* La₃Pt₄Zn₇ [#12]: r²SCAN elastic constant (C44) 31.1 GPa, elastic constant (C55) 19.9 GPa, elastic constant (C66) 16.3 GPa, elastic constant (C15) -7.3 GPa, elastic constant (C25) 0.7 GPa, elastic constant (C35) 1.9 GPa
* In₅LaPt [#123]: r²SCAN elastic constant (C11) 129 GPa, elastic constant (C12) 39.0 GPa, elastic constant (C13) 45.8 GPa, elastic constant (C33) 120 GPa, elastic constant (C44) 29.6 GPa, elastic constant (C66) 34.3 GPa